Calculated properties

Formula & Space group & Case & Functional & Remark & Result \\
\hline
Zr4NiCo & I422 & - & HSE06 hybrid DFT & - & cell volume per atom 18 Å³ per atom \\
UNiAl & P$\bar{6}$2m & - & r2SCAN meta-GGA & - & net spin moment 0.0 μB/atom \\
Au7Ag2 & P-31m & - & EAM (force field) & - & min. optical phonon freq. at Γ (imag. as negative) 45.61 cm⁻¹ \\
Sr2Ca2BiSbO & I4mm & - & r2SCAN meta-GGA & - & non-SOC r2SCAN band gap 1.14 eV \\
LaInO$_{3}$ & P6$_{3}$cm & (21$\bar{3}$0) slab, In$_{0.5}$O (out of LaInO$_{3}$) termination above half a layer of O, LaIn$_{0.5}$O (out of LaInO), half a layer of O and LaInO$_{3}$ and, on the other side, half a layer of O termination above 0.5 In (out of LaInO), half a layer of O, LaIn$_{0.5}$O$_{2}$ (out of LaInO$_{3}$) and LaInO$_{3}$ & r2SCAN meta-GGA & - & average surface energy 0.86 J/m2; E$_{SS}$ − E$_{V}$ (filled surface states) 0.29 eV; mean tensile surface stress averaged over in-plane directions 0.5 N/m \\
LaCo$_{2}$Ge & P6$_{3}$/mmc & - & r2SCAN meta-GGA & - & D$_{calc}$ 7.12 g/cm3 \\
TaRuAl & I4mm & - & PET-MAD-S 1.6 (machine-learned potential) & - & min. optical phonon freq. at Γ (imag. as negative) 156.2 cm⁻¹ \\
La$_{2}$AuZn & Fm$\bar{3}$m & - & r2SCAN meta-GGA & - & λ at the reflectance dip 690 nm; reflectivity at the dip wavelength 56 % \\
AlCrSbO6 & P42nm & - & r2SCAN+U & - & D$_{calc}$ 5.50 g/cm3; energy relative to competing phases 21 meV/atom \\
amorphous Si47N25H19C9 at 2.020 g/cm³ & - & - & r2SCAN+rVV10 & a learned potential made the glass; this method failed its lab check; its conductivities tend to be low & κ$_{AF}$(600 K) 0.761 W/(m K) \\
Y$_{4}$Sb$_{3}$Te & Pmmm & - & r2SCAN+rVV10 & - & ε$_{1}$ at 633 nm 9.8; imaginary part of the relative permittivity at 633 nm 7.8 \\
ordered Sn$_{0.5}$Ge$_{0.5}$O$_{2}$ & Cmmm & - & HSE06+BSE & - & refractive index n at 589 nm with electron-hole interaction 2.064 \\